Computed values

- Li2RuF6 (space group P4_2/mnm): GW (G0W0 from r2SCAN) calculated energy band gap 3.96 eV
- BeHg3Te4 (space group P3m1): r2SCAN+rVV10 (remark: doubtful: the gap is so narrow that the bands may be crossed or inverted) calculated minimum direct band gap 0.015 eV
- ZnScMo3O8 (space group Cc): r2SCAN+U energy above the convex hull 63 meV per atom, density 5.54 g/cc
- Zr8Au (space group I4/mmm), (100) surface, 4.8 Å film: LDA density of electronic states g(E) within roughly 0.2 eV on either side of the Fermi level 1.762 states/eV per atom
- La6PuO12 (space group R-3): r²SCAN energy above the convex hull 0.0 meV per atom, cohesive energy per atom 6.79 eV/atom, density 6.69 g/cc, spin-orbit-corrected formation energy per atom -3.609 eV/atom
- Sm3Co2Ge3 (space group Cmcm): r²SCAN elastic modulus c11 187 GPa, elastic modulus c12 67.1 GPa, elastic modulus c13 45.4 GPa, elastic modulus c22 138 GPa, elastic modulus c23 41.7 GPa, elastic modulus c33 177 GPa
- Ta (space group Im-3m): AM05 magnetization M 0.00 μ_B/atom
- V2WB6 (space group P6/mmm): r²SCAN DOS at the Fermi level (SOC included) 0.38 per eV per atom, cohesive energy per atom with spin-orbit coupling (SOC) 6.54 eV/atom
- CuSc5Se8 (space group F-43m): r²SCAN root-mean-square displacement of Cu along one axis at 0 K 0.053 Å, root-mean-square displacement of Sc along one axis at 0 K 0.049 Å, root-mean-square displacement of Se along one axis at 0 K 0.044 Å
- Ru2CoNiSi4 (space group Cmmm): r²SCAN unit-cell parameter a 5.730 Å, lattice parameter b 8.084 Å, c 4.041 Å, density 7.667 g/cc, average nearest-neighbor distance 2.462 Å, shortest center-to-vertex distance in the Ni coordination polyhedron 2.459 Å
- Ta2AlC(0001) on top of Cu(111), fit 4: r2SCAN+rVV10 ideal work of separation 4.48 J/m2, shortest interfacial contact distance 2.52 Å, contact potential difference (CPD) 0.126 eV
- LaSc3As4Se4 (space group Pm), (010) plane strained biaxially by +1.5%: HSE calculated energy band gap 0.36 eV
- Li3AmP2 (space group P-3m1): r²SCAN PDOS(EF) of americium 6d orbitals per eV per atom of Am 0.20, PDOS(EF) of americium 5f orbitals per eV per atom of Am 1.83, PDOS(EF) of phosphorus 3p orbitals per eV per atom of P 0.43
- GaTiSbO6 (space group P4_2nm), electrons in the conduction band: HSE06 + SOC Seebeck coefficient at 600 K and a carrier concentration of 1e+18 cm⁻³ -609 uV/K, Seebeck coefficient at 600 K and a carrier concentration of 1e+19 cm⁻³ -411 uV/K, Seebeck coefficient at 600 K and a carrier concentration of 1e+20 cm⁻³ -222 uV/K, Seebeck coefficient at 600 K and a carrier concentration of 1e+21 cm⁻³ -90 uV/K
- Rb4YPu3O12 (space group Immm): r2SCAN+U average Bader volume of Rb 22.1 Å3, average Bader volume of Y 12.9 Å3, average Bader volume of Pu 14.2 Å3, average Bader volume of O 14.6 Å3
- NiAs-type MgTe, sheared by +1.5% between the [1-100] and [11-20] axes: LDA calculated energy band gap 0.76 eV [experiment: unstrained MgTe (phase not stated): band gap = 3.5 eV (approximate value)]
- Y3ScIr4 (space group P4/mmm): r²SCAN interband imaginary permittivity ε″ at 3 eV 7.2, interband imaginary permittivity ε″ at 5 eV 13
- bilayer with GaSe on top of MoSe2: r2SCAN+rVV10 interlayer adhesion energy 14.40 meV/Å^2, interfacial distance 3.53 Å, potential step due to the interface dipole -0.034 eV
- Tm2GeI2 (space group R-3m): r2SCAN+rVV10 cell volume per atom 31.1 Å³/atom
- CdGeAsP (space group I2_12_12_1), O_P center: HSE transition level (+/-) above Ev 0.83 eV, transition level (+/-) below Ec 0.22 eV
- Mg2VO3(PO4) (space group Cm), for T = 300 K: r²SCAN a-axis phonon thermal conductivity κph 2.7 W m⁻¹ K⁻¹, phonon thermal conductivity along b 2.7 W m⁻¹ K⁻¹, lattice thermal conductivity along the c axis 3.1 W m⁻¹ K⁻¹
- K3Pa3PuSe8 (space group R-3m): r2SCAN+rVV10 density of states at the Fermi level 0.52 per eV per atom
- BaTe3(001) on top of GaAs(100): r2SCAN+rVV10 shortest interfacial contact distance 2.59 Å
- YScAs2 (space group R-3m): HSE density of electronic states g(E) within roughly 0.2 eV on either side of the Fermi level 0.071 states/eV per atom